* m-hafnia, In_Hf-La_Hf associate: r²SCAN (remark: the host may rearrange around In_Hf–La_Hf(0)) pair binding energy ((In_Hf-La_Hf)× formed from In_Hf× + La_Hf×, energy released on pairing) 0.72 eV
* wurtzite GaN (P63mc), Li on Ga's site next to P on N's site: HSE (remark: Li_Ga–P_N(+2) can rearrange into a lower defect; Li_Ga–P_N can rearrange into a lower defect) pair binding energy ((Li_Ga-P_N)•• formed from Li_Ga• + P_N•, energy released on pairing) 4.25 eV
* HZO (HfZrO4) (#7), Mg_Hf-Ti_Hf associate, long-range-ordered alloy: HSE pair binding energy ((Mg_Hf-Ti_Hf)′′ formed from Mg_Hf′′ + Ti_Hf×, energy released on pairing) 0.20 eV, pair binding energy ((Mg_Hf-Ti_Hf)′′′ formed from Mg_Hf′′ + Ti_Hf′, energy released on pairing) -0.22 eV, pair binding energy ((Mg_Hf-Ti_Hf)′′′′ formed from Mg_Hf′′ + Ti_Hf′′, energy released on pairing) -0.51 eV
* monoclinic ZrO2 (P21/c), Cl on O's site next to F on O's site: HSE (remark: the host may rearrange around Cl_O(+3)) pair binding energy (Fermi level at the host's own trapped hole's level, energy released on pairing) -0.44 eV